Task: estimate the r²SCAN result for the Yb-Zn compound YbZn<sub>5</sub> in #191.
Answer: phonon-limited resistivity at 300 K along the best direction in r2SCAN 9.66 μΩ cm, ratio of the highest to the lowest resistivity by direction in r2SCAN 1.33, phonon-limited resistivity at 77 K by Ziman's formula in r2SCAN 2.23 μΩ cm and rise of the phonon-limited resistivity with temperature at 300 K in r2SCAN 0.349 % per K

Task: estimate the r²SCAN result for tantalum carbide (Ta<sub>4</sub>C<sub>3</sub>) in #160.
Answer: phonon-limited resistivity at 300 K along the best direction in r2SCAN 55.25 μΩ cm

Q: What does r²SCAN give for the Ta-Tc-Mn compound Ta<sub>2</sub>TcMn in #225?
A: The phonon-limited resistivity at 300 K along the best direction in r2SCAN is 5.20 μΩ cm, the ratio of the highest to the lowest resistivity by direction in r2SCAN is 1, the phonon-limited resistivity at 77 K by Ziman's formula in r2SCAN is 0.60 μΩ cm, the rise of the phonon-limited resistivity with temperature at 300 K in r2SCAN is 0.384 % per K, the Drude lifetime of the electrons at 300 K is 42.0 fs and the plasma energy in r2SCAN is 4.73 eV.

Task: estimate the r²SCAN result for ordered Ta<sub>0.5</sub>Nb<sub>0.5</sub>Tc in #225.
Answer: phonon-limited resistivity at 300 K along the best direction in r2SCAN 4.44 μΩ cm, ratio of the highest to the lowest resistivity by direction in r2SCAN 1, phonon-limited resistivity at 77 K by Ziman's formula in r2SCAN 0.50 μΩ cm, rise of the phonon-limited resistivity with temperature at 300 K in r2SCAN 0.381 % per K, Drude lifetime of the electrons at 300 K in r2SCAN 34.3 fs and plasma energy in r2SCAN 5.67 eV

Q: What does r²SCAN give for LiNiZn2 in Fm-3m?
A: The phonon-limited resistivity at 300 K along the best direction in r2SCAN is 5.31 μΩ cm, the ratio of the highest to the lowest resistivity by direction in r2SCAN is 1, the phonon-limited resistivity at 77 K by Ziman's formula in r2SCAN is 0.85 μΩ cm, the rise of the phonon-limited resistivity with temperature at 300 K in r2SCAN is 0.37 % per K, the Drude lifetime of the electrons at 300 K in r2SCAN is 15.0 fs and the plasma energy in r2SCAN is 7.84 eV.

Q: What does r²SCAN give for La<sub>2</sub>PSe in #166?
A: The phonon-limited resistivity at 300 K along the best direction in r2SCAN is 20.16 μΩ cm.

Q: What does r²SCAN give for calcium cobalt boride (CaCo<sub>2</sub>B<sub>2</sub>) in #139?
A: The phonon-limited resistivity at 300 K along the best direction in r2SCAN is 19.48 μΩ cm, the ratio of the highest to the lowest resistivity by direction in r2SCAN is 2.05, the phonon-limited resistivity at 77 K by Ziman's formula in r2SCAN is 1.97 μΩ cm, the rise of the phonon-limited resistivity with temperature at 300 K in r2SCAN is 0.453 % per K, the Drude lifetime of the electrons at 300 K in r2SCAN is 52.5 fs and the plasma energy in r2SCAN is 1.99 eV.

Q: What does r²SCAN give for KPtAs in P213?
A: The phonon-limited resistivity at 300 K along the best direction in r2SCAN is 45.39 μΩ cm, the ratio of the highest to the lowest resistivity by direction in r2SCAN is 1, the phonon-limited resistivity at 77 K by Ziman's formula in r2SCAN is 8.33 μΩ cm, the rise of the phonon-limited resistivity with temperature at 300 K in r2SCAN is 0.35 % per K, the Drude lifetime of the electrons at 300 K in r2SCAN is 16.5 fs and the plasma energy in r2SCAN is 2.55 eV.

Q: What does r²SCAN give for NbReSi in P-62m?
A: The phonon-limited resistivity at 300 K along the best direction in r2SCAN is 64.25 μΩ cm.

Task: estimate the r²SCAN result for yttrium nickel phosphide (YNi<sub>2</sub>P<sub>2</sub>) in #139.
Answer: phonon-limited resistivity at 300 K along the best direction in r2SCAN 13.40 μΩ cm

Task: estimate the r²SCAN result for ytterbium ruthenium phosphide (YbRu<sub>2</sub>P<sub>2</sub>) in #139.
Answer: phonon-limited resistivity at 300 K along the best direction in r2SCAN 8.26 μΩ cm, ratio of the highest to the lowest resistivity by direction in r2SCAN 1.67, phonon-limited resistivity at 77 K by Ziman's formula in r2SCAN 1.36 μΩ cm, rise of the phonon-limited resistivity with temperature at 300 K in r2SCAN 0.39 % per K, Drude lifetime of the electrons at 300 K 31.4 fs and plasma energy in r2SCAN 3.71 eV

Q: What does r²SCAN give for CrB-type SrGe in #63?
A: The phonon-limited resistivity at 300 K along the best direction in r2SCAN is 22.10 μΩ cm, the ratio of the highest to the lowest resistivity by direction in r2SCAN is 4.7, the phonon-limited resistivity at 77 K by Ziman's formula in r2SCAN is 6.45 μΩ cm, the rise of the phonon-limited resistivity with temperature at 300 K in r2SCAN is 0.353 % per K, the Drude lifetime of the electrons at 300 K in r2SCAN is 19.7 fs and the plasma energy in r2SCAN is 2.61 eV.